Simulation summary

| Compound | Space group | System | Method | Remark | Result |
|---|---|---|---|---|---|
| hexagonal Zr2N2S | P6_3/mmc | (0001) slab, a half layer of S termination above Zr | DFT-r2SCAN | - | displacement of surface sulfur atoms away from the middle of the slab -0.19 Å |
| monoclinic In(TeO3)F | P2_1/c | - | r²SCAN+rVV10 | - | root-mean-square displacement of In along one axis at 0 K 0.035 Å; root-mean-square displacement of Te along one axis at 0 K 0.034 Å; root-mean-square displacement of O along one axis at 0 K 0.059 Å; root-mean-square displacement of F along one axis at 0 K 0.069 Å |
| a-Ge11S33Sb31Se25 | - | - | r²SCAN with HSE06's shift | a learned potential made the glass | index of refraction (n) for 1550 nm light 2.898 |
| ScAlWO6 | P-31c | holes | HSE06 + SOC | - | highest power factor normalised by the relaxation time at 300 K 22 ×10¹⁰ W/(m K² s); highest power factor normalised by the relaxation time at 600 K 40 ×10¹⁰ W/(m K² s); highest power factor normalised by the relaxation time at 900 K 46 ×10¹⁰ W/(m K² s) |
| PdGa6Al | C2/m | - | DFT-r2SCAN | - | shortest Ga–Ga bond length 2.57 Å; nearest-neighbour Ga–Al distance 2.60 Å; nearest-neighbour Pd–Ga distance 2.61 Å |
| BaTiTe3 | C2221 | - | r²SCAN+rVV10 | - | CIELAB lightness L* 65; a* coordinate in CIELAB color space -1; CIELAB yellow-blue coordinate b* 0.00; CIE 1976 a,b chroma 1 |
| cubic Ni3Sb2S2 | I2_13 | - | DFT-r2SCAN | - | formation enthalpy -0.33 eV atom⁻¹ |
| monoclinic In8Ga2Bi | C2/m | - | DFT-r2SCAN | - | unscreened plasma frequency 6.57 eV; rms Fermi velocity ⟨v_F²⟩^(1/2) 9.94 ×10⁵ m/s; ρ·λ 12.1 ×10⁻¹⁶ Ω m²; lowest Drude plasma frequency 6.39 eV; maximum plasma frequency 6.82 eV; ρλ along the most favorable axis 11.3 ×10⁻¹⁶ Ω m² |
| Sc4HfZr3N8 | R-3m | - | DFT-r2SCAN | - | volume 11.7 Å³ per atom |
| tetragonal ErRu2P2 | I4/mmm | - | DFT-r2SCAN | metallic, and in good metals electrons carry most of the heat | Pugh's ratio B/G 1.68; longitudinal speed of sound 5.95 km/s; v_t 3.43 km/s; average speed of sound 3.81 km/s; characteristic Debye temperature Θ 457 K; lower limit of lattice thermal conductivity 1.2 W m⁻¹ K⁻¹ |
| rhombohedral Ba2NiRuO6 | R-3m | - | r²SCAN+U | - | root-mean-square displacement of barium along the c axis at 298 K 0.095 Å; rms displacement of Ba perpendicular to c at 298 K 0.085 Å; root-mean-square displacement of nickel along the c axis at 298 K 0.066 Å; rms displacement of Ni perpendicular to c at 298 K 0.071 Å; root-mean-square displacement of ruthenium along the c axis at 298 K 0.061 Å; rms displacement of Ru perpendicular to c at 298 K 0.064 Å |
| tetragonal Rb2K2OI2 | I4/mmm | - | r²SCAN+rVV10 with HSE06 band edges | only lower bounds | n-type doping limit (E_CBM − E_F) -0.45 eV |